r2SCAN+rVV10 predicts that the In(110) [I4/mmm]/CaO(100) [Fm$\bar{3}$m] interface has a smallest cross-interface atomic separation of 2.64 Å and an interface dipole of 2.18 eV.
PET-OMAD-S (machine-learned potential) predicts that Au2Cu3 in C2/m has a lowest zone-centre optic mode frequency (negative when imaginary) of 93.72 cm-1.
HSE06 predicts that Ga$_{8}$Te$_{12}$S$_{3}$ in C2/c has a computed direct band gap of 1.21 eV and a computed electronic band gap E$_{g}$ with SOC included of 1.13 eV.
r2SCAN predicts that In$_{7}$GeIrO$_{8}$ in F$\bar{4}$3m (evaluated at temperature T = 300 K) has a frequency ω at which the normalized cumulative κ$_{L}$ reaches 50% of 44 cm-1 and a frequency ω at which the normalized cumulative κ$_{L}$ reaches 90% of 110 cm-1.